DFT results

Crystal, Symmetry, Theory, Remark, Result
TiTaAl₆, P4/mmm, DFT (PBE), -, unit cell volume 127.5 Å³; number of formula units Z 1
Na₃InCl₆, R3, r2SCAN meta-GGA, -, "cell volume (hexagonal axes, Z = 3) 748.3 Å³"
Mn₂Fe₅Ni₃, P2/m, optPBE-vdW, doubtful, volume of the conventional unit cell (10 atoms) 112.2 Å³
Ca₆N₂Se₃, R3̄c, r2SCAN meta-GGA, -, volume of the unit cell (hexagonal axes) 1439 Å³; number of atoms in the cell 66